Computed values

orthorhombic TaNa3Se2S2 [Fmm2] was studied in HSE06, where its theoretical band gap equals 3.32 eV.